We ran Hartree-Fock on barium strontium tungsten oxide (Ba$_2$SrWO$_6$) (C2/m) and found that its unit-cell volume (20 atoms) is 326.1 Å³.
When barium titanium selenide (P6$_3$mc) is calculated with HSEsol, the unit-cell volume (Z = 2) is 254.2 Å³.
We ran r²SCAN on Si$_4$B$_4$O$_7$N$_4$H$_2$ (Pm) and found that its unit-cell volume is 296.1 Å³, its number of formula units Z is 1 and its volume per atom is 14.10 Å³.
We ran r²SCAN on magnesium aluminum oxide (Mg$_6$Al$_2$O$_9$) (P$\bar{3}$1m) and found that its unit-cell volume is 157.1 Å³ and its number of formula units Z is 1.
We ran r²SCAN on TiZnAl intermetallic (P$\bar{6}$m2) and found that its unit-cell volume (3 atoms) is 45.98 Å³ and its volume per atom is 15.33 Å³.
When barium aluminum tin oxide (BaAl$_2$SnO$_6$) (P4/mmm) is calculated with SevenNet-l3i5 (machine-learned potential), the unit-cell volume (Z = 1) is 112.4 Å³ and the volume per atom is 11.24 Å³.
When cesium copper oxide (CsCuO) (Cmcm) is calculated with r2SCAN+rVV10, the unit-cell volume is 302.3 Å³ and the number of atoms in the cell is 12.
We ran r2SCAN+D3(BJ) on barium lanthanum tantalum oxide (Ba$_2$LaTaO$_6$) (C2/m) and found that its unit-cell volume (20 atoms) is 321.0 Å³.
When Zr2N2Se (P63/mmc) is calculated with HSE, the unit-cell volume is 151.3 Å³ and the number of atoms in the cell is 10.
We ran CHGNet 0.3.0 (machine-learned potential) on fcc indium and found that its unit-cell volume is 111.0 Å³ and its number of atoms in the cell is 4.
When WMo3STe7 (Pm) is calculated with rev-vdW-DF2, the unit-cell volume is 296.9 Å³ and the number of formula units Z is 1.
When Ta$_3$Hg intermetallic (Pm$\bar{3}$m) is calculated with GGA-PBEsol, the unit-cell volume is 71.53 Å³ and the number of formula units Z is 1.
When sodium lanthanum sulfide (I4$_1$/amd) is calculated with PET-OMAD-S (machine-learned potential), the unit-cell volume (Z = 4) is 398.0 Å³.
We ran r²SCAN on silver plumbite (C2/c) and found that its unit-cell volume (Z = 4) is 353.6 Å³.
We ran r2SCAN+U on Ba$_3$PdV$_4$P$_8$O$_{32}$ (P1) and found that its unit-cell volume is 661.9 Å³ and its number of atoms in the cell is 48.
We ran r²SCAN on antimony arsenide (R3m) and found that its unit-cell volume (hexagonal axes, 6 atoms) is 160.0 Å³ and its volume per atom is 26.66 Å³.